Simulation summary

magnesium selenide [P63mc], temperature: 300 by Boltzmann equation in PET-MAD, on a structure that the potential relaxed and DFT didn't -> MLIP-BTE ⟨κ_lat⟩ at 300 K 22.50 W/m·K, lattice thermal conductivity along the most conductive direction at 300 K from the Boltzmann transport equation with a machine-learned potential 23.95 W/m·K, phonon thermal conductivity κ_ph in the direction where it is lowest, from the Boltzmann equation with an ML potential at 300 K 21.78 W/m·K, max/min LTC anisotropy at 300 K (MLIP-BTE) 1.10, isotopically pure mean κ_L at 300 K (MLIP, BTE) 24.63 W/m·K, avg. phonon linewidth/frequency (300 K, BTE, ML potential) 0.74 %
Ag3PmTe3 [R-3] by r2SCAN, on the structure from HSE06 -> ion-clamped dielectric constant from the r2SCAN meta-GGA 10.12
ZnCs3F5 [I4/mcm] by r2SCAN -> Bader volume averaged over Cs sites 34.2 Å^3, Bader volume averaged over Zn sites 11.2 Å^3, Bader volume averaged over F sites 17.2 Å^3
MgHgCdS3 [Imm2], on the lattice of MgHgZnS3 by r2SCAN -> lowest zone-center optical phonon frequency (negative if imaginary) 11.02 1/cm, ⟨ε_∞⟩ 5.551, mean long-wavelength refractive index 2.356
AlAu8Mn2 [C2/m] by r2SCAN -> resistivity–mean free path product along the worst axis 27.4 ×10⁻¹⁶ Ω m²
ScCuBaTe2Se [Cmcm], V_Te, growth conditions most conducive to defect formation by r2SCAN+rVV10 with HSE06 band edges (remark: further charges may be stable) -> E_form at the VBM (q = +2) 1.70 eV, E_form at the VBM (q = 0) 3.04 eV
Sn2Rb2O3 [R-3m], conduction-band electrons by HSE06 + spin-orbit coupling -> peak τ-scaled power factor σS²/τ at 300 K under the constraint abs(S) ≥ 100 μV K⁻¹ 2.6 ×10¹⁰ W/(m K² s), peak τ-scaled power factor σS²/τ at 600 K under the constraint abs(S) ≥ 100 μV K⁻¹ 14 ×10¹⁰ W/(m K² s), peak τ-scaled power factor σS²/τ at 900 K under the constraint abs(S) ≥ 100 μV K⁻¹ 31 ×10¹⁰ W/(m K² s)
Ag9Si2O11N [P1] by r2SCAN -> stiffness matrix element C11 106 GPa, stiffness matrix element C12 75.1 GPa, stiffness matrix element C13 83.9 GPa, stiffness matrix element C22 86.1 GPa, stiffness matrix element C23 76.4 GPa, stiffness matrix element C33 129 GPa
MgIr6Al5 [Immm] by r2SCAN -> computed band-gap energy 0.00 eV
Cu2BaO4 [P4/mnc] by r2SCAN+U -> computed band-gap energy 1.39 eV
AuHf6Sb2 [P-62m] by r2SCAN -> interband part of Im ε(ω) at a photon energy of 3 eV 13, interband part of Im ε(ω) at a photon energy of 5 eV 9.9
Bi3TeO9B [P63], geometry optimized with r2SCAN by DD-r2SCANH with spin-orbit coupling -> computed smallest valence-to-conduction band separation at the same k-point 4.38 eV
orthorhombic tin tungstate by r2SCAN + spin-orbit coupling (remark: The undoped crystal's own electrons and holes change the coefficient by 10 μV/K or more up to 10¹⁸ per cm³ at 900 K, and the second set's often at heavier doping and lower temperature too. Those values hang on the gap, and on giving electrons and holes the same relaxation time. r2SCAN usually makes a gap too narrow. HSE06 gives these bands a gap of 2.05 eV) -> Seebeck tensor component S_aa at 900 K without doping -436 uV/K, undoped thermopower at 900 K with ∇T along b 958 uV/K, Seebeck tensor component S_cc at 900 K without doping -202 uV/K
Sn4AgMg5 [P4/mmm] by r2SCAN -> density of states at the Fermi level with spin-orbit coupling 0.37 per eV per atom
ZB gallium arsenide, Sn_Ga–Te_As by HSE06 -> complex binding energy (Sn_Ga (q = +1) + Te_As (q = +1) -> (Sn_Ga-Te_As) (q = +2), > 0 is attractive) -0.48 eV, complex binding energy (Sn_Ga (q = +1) + Te_As (q = +1) + 2 e⁻ -> (Sn_Ga-Te_As) (q = 0), > 0 is attractive) -0.07 eV
CaC2-type barium peroxide by r2SCAN -> ρ_calc 5.65 g/cm3, energy relative to the most stable decomposition products -208 meV per atom, cohesive energy (E_coh) 4.66 eV per atom [observed: density = 5.43 g/cm³ (tetragonal)]
Al2Ga2BP5 [R3m] by PET-OMAD-S (machine-learned potential) -> lowest zone-center optical phonon frequency (negative if imaginary) 56.02 1/cm
C5H8LiNO4 [P212121] by r2SCAN+rVV10 -> E_above_hull 94 meV per atom, cohesive energy (E_coh) 4.68 eV per atom, ρ_calc 1.60 g/cm3
Cu2HgSiS2Se2 [C2], neutral S vacancy, 32-atom cell, from the pure elements by HSE06 (remark: doubtful: it includes the strain energy of another functional's geometry) -> energy of formation 2.23 eV
SnIr3La6 [P21/m] by r2SCAN -> stiffness matrix element C46 -2.3 GPa
Ir6RuW [P4/mmm] by r2SCAN -> partial DOS of W 5d states at E_F per eV and W atom 0.77, partial DOS of Ru 4d states at E_F per eV and Ru atom 1.80, partial DOS of Ir 5d states at E_F per eV and Ir atom 0.61
BiKPo2 [R-3m] by r2SCAN+rVV10 -> Bader volume averaged over K sites 23.4 Å^3, Bader volume averaged over Bi sites 28.8 Å^3, Bader volume averaged over Po sites 51.8 Å^3
PdFr2Po2 [Immm] by r2SCAN+rVV10 -> Bader partial charge averaged over Fr sites 0.72 e, Bader partial charge averaged over Pd sites -0.31 e, Bader partial charge averaged over Po sites -0.57 e
AuLaS2 [Pbcm] by r2SCAN -> E_above_hull 42 meV per atom, cohesive energy (E_coh) 4.89 eV per atom, ρ_calc 7.20 g/cm3, ΔH_f (incl. SOC) -1.569 eV per atom